DFT results

tetragonal Ag3 Ti2 [I4/mmm, no. 139]
functional: PET-OMat-S (machine-learned potential)
volume of the unit cell: 174.7 Å³
number of atoms in the cell: 10

cubic Pd1 Sn1 [P213, no. 198]
functional: LDA
unit cell volume: 142.8 Å³
number of atoms in the cell: 8
volume per atom: 17.85 Å³

orthorhombic Ga2 Ge1 O5 [Cmcm, no. 63]
functional: PBEsol
volume of the unit cell (Z = 4): 346.1 Å³

tetragonal NiO (nickel monoxide) [P42/mmc, no. 131]
functional: PBEsol
volume of the conventional unit cell (4 atoms): 38.32 Å³

orthorhombic Ba1 Br1 Te1 [Immm, no. 71]
functional: PBEsol
volume of the unit cell (Z = 4): 452.4 Å³

orthorhombic Al3 Au2 Hf1 Rh1 Zr2 [Amm2, no. 38]
functional: r2SCAN
unit-cell volume: 323.1 Å³
number of atoms in the cell: 18

orthorhombic Cl2 O11 Te6 [Cmcm, no. 63]
functional: r²SCAN+rVV10
unit-cell volume (76 atoms): 1218 Å³

orthorhombic K2 Ni3 Se4 [Fddd, no. 70]
functional: r²SCAN+rVV10
cell volume V: 1619 Å³
number of atoms in the cell: 72
volume per atom: 22.49 Å³

trigonal SrZnO2 (strontium zincate) [P3121, no. 152]
functional: r2SCAN
volume of the unit cell (12 atoms): 182.2 Å³

orthorhombic silicon monophosphide [Cmc21, no. 36]
functional: AM05
remark: it relaxed far from the starting structure
unit-cell volume (48 atoms): 1635 Å³

W3Pt2Al4 [C222]
functional: PBE
unit cell volume (18 atoms): 277.9 Å³

cubic Th1 Y3 Zn4 [Im-3m, no. 229]
functional: r2SCAN
unit cell volume (16 atoms): 369.0 Å³

tetragonal In3 Mg2 Y1 [P4/mmm, no. 123]
functional: r2SCAN
unit cell volume (12 atoms): 286.8 Å³

monoclinic Ag1 F7 V1 [P21, no. 4]
functional: r²SCAN+U
volume of the conventional unit cell: 272.0 Å³
number of atoms in the cell: 18

SnSiGe2O8 [P-1]
functional: PBE
unit cell volume: 119.6 Å³
number of atoms in the cell: 12
volume per atom: 9.964 Å³

trigonal As1 In6 N1 P4 [P3m1, no. 156]
functional: BEEF-vdW
conventional cell volume (12 atoms): 306.3 Å³

monoclinic Br6 Cr1 Ru1 [P2/c, no. 13]
functional: r²SCAN+U+rVV10
unit cell volume (16 atoms): 425.6 Å³

orthorhombic Cs1 Pd3 Sb3 Sr1 [Pmmm, no. 47]
functional: r²SCAN+rVV10
volume of the unit cell (Z = 2): 438.7 Å³

orthorhombic Ge1 Ni1 Sc1 [Pnma, no. 62]
functional: MACE-MPA-0 (machine-learned potential)
volume of the conventional unit cell: 187.2 Å³
number of atoms in the cell: 12

BaSrCdLaTe4 [P2/m]
functional: PET-OMat-S (machine-learned potential)
cell volume V (Z = 1): 296.0 Å³

monoclinic Au1 Ba1 Na1 Se1 Te1 [P2, no. 3]
functional: r2SCAN
unit cell volume (10 atoms): 330.3 Å³

monoclinic Bi1 I6 Li2 Y1 [Pm, no. 6]
functional: r²SCAN+D4
unit-cell volume (Z = 2): 746.4 Å³

monoclinic Mg2 O12 Si5 [P2/c, no. 13]
functional: r2SCAN
volume of the unit cell (38 atoms): 431.3 Å³

PdNi2 [P-3m1]
functional: PET-OMat-S (machine-learned potential)
conventional cell volume (Z = 1): 37.48 Å³

hexagonal Ca1 Ge1 Hg1 Sb2 [P-6m2, no. 187]
functional: PET-OMAD-S (machine-learned potential)
volume of the conventional unit cell: 293.0 Å³
number of formula units Z: 2
volume per atom: 29.30 Å³

monoclinic Ag3 Al1 O6 Sc2 [C2/m, no. 12]
functional: r2SCAN
unit-cell volume: 308.3 Å³
number of formula units Z: 2
volume per atom: 12.84 Å³

PtCu3 [Pm-3m]
functional: r2SCAN
unit-cell volume: 50.24 Å³
number of formula units Z: 1

In2Ga2S3Se [P3m1]
functional: r²SCAN+D3(BJ)
unit-cell volume (8 atoms): 197.2 Å³

CaFeSi2O6 hedenbergite
functional: PET-OMat-S (machine-learned potential)
conventional cell volume (Z = 4): 470.9 Å³

pyrite-type rhodium diselenide
functional: r²SCAN-L
cell volume V (12 atoms): 225.8 Å³
volume per atom: 18.82 Å³

rhombohedral Nb3 S6 Se2 Ti1 [R-3m, no. 166]
functional: PBEsol
volume of the conventional unit cell (hexagonal axes, Z = 3): 691.9 Å³

Ca3CePu2N6 [C2/m]
functional: r2SCAN
volume of the conventional unit cell (Z = 2): 367.2 Å³